Calculated properties

rev-vdW-DF2 predicts that HfTi2Se6 (space group P-31c) has a cell volume (18 atoms) of 405.9 Å³. HSE gives Ra2ZrO4 (space group I4/mmm, no. 139) a cell volume (14 atoms) of 248.1 Å³. r²SCAN predicts that GaSiO3 (space group P-31m, no. 162) has a cell volume of 114.2 Å³, a number of formula units Z of 2 and a volume per atom of 11.42 Å³. r²SCAN predicts that NaLaO2 (sodium lanthanum oxide) (space group Pnma, no. 62) has a cell volume (Z = 4) of 252.0 Å³. GGA-PBEsol gives Co2Ni (space group Cm, no. 8) a cell volume of 124.1 Å³ and a number of formula units Z of 4. r²SCAN+D3(BJ) gives InSiTe3 (space group P-31m) a cell volume (10 atoms) of 312.8 Å³ and a volume per atom of 31.28 Å³. MACE-MPA-0 (machine-learned potential) predicts that ordered Ba0.75Ca0.25O (space group Cmmm, no. 65) has a cell volume (16 atoms) of 318.5 Å³. PET-OMat-S (machine-learned potential) gives SrMn2P2 (space group P-3m1, no. 164) a cell volume (Z = 1) of 90.98 Å³.